Calculated properties

| formula | space group | method | result |
|---|---|---|---|
| C4H7CuNO5 | P21/c | r²SCAN+rVV10 | elastic constant C46 -3.9 GPa |
| Y8Cu2S | C2/m | r2SCAN | elastic constant C46 -4.5 GPa |
| ZrTiCSe | P-3m1 | r2SCAN | elastic constant C11 303 GPa; elastic constant C12 81.3 GPa; elastic constant C13 93.8 GPa; elastic constant C33 322 GPa; elastic constant C44 131 GPa; elastic constant C14 -11.6 GPa |
| Zr3Pd4Bi2Sb2 | I-42m | r2SCAN | elastic constant C11 152 GPa; elastic constant C12 84.1 GPa; elastic constant C13 80.7 GPa; elastic constant C33 149 GPa; elastic constant C44 46.1 GPa; elastic constant C66 53.3 GPa |
| Y3Si2O6Cl5 | C2/m | r2SCAN | elastic constant C11 140 GPa; elastic constant C12 25.4 GPa; elastic constant C13 53.0 GPa; elastic constant C22 107 GPa; elastic constant C23 12.0 GPa; elastic constant C33 121 GPa |
| BaLa2CoO5 | Immm | r²SCAN+U | elastic constant C44 31.1 GPa; elastic constant C55 68.2 GPa; elastic constant C66 29.4 GPa |
| Ca2AlMoO6 | P21/c | r²SCAN+U | elastic constant C46 8.4 GPa |
| TlCu(SeO4)(OH) | P21/m | r2SCAN | elastic constant C11 55.0 GPa; elastic constant C12 25.3 GPa; elastic constant C13 18.9 GPa; elastic constant C22 93.2 GPa; elastic constant C23 19.0 GPa; elastic constant C33 38.6 GPa |
| ScNiIrSn | F-43m | r2SCAN | elastic constant C11 190 GPa; elastic constant C12 155 GPa; elastic constant C44 88.1 GPa |
| Ag3GaAl2 | Pmmn | r2SCAN | elastic constant C44 36.1 GPa; elastic constant C55 47.9 GPa; elastic constant C66 32.9 GPa |
| Mg7Pd2Ga2 | C2/m | r2SCAN | elastic constant C11 114 GPa; elastic constant C12 49.8 GPa; elastic constant C13 32.5 GPa; elastic constant C22 104 GPa; elastic constant C23 45.5 GPa; elastic constant C33 124 GPa |
| Ti6AlP2 | P-62m | r2SCAN | elastic constant C11 263 GPa; elastic constant C12 101 GPa; elastic constant C13 98.5 GPa; elastic constant C33 192 GPa; elastic constant C44 94.9 GPa |